Experimental results

Ti (normal state) was studied experimentally, and its Sommerfeld coefficient equals 3.35 mJ/(mol K²).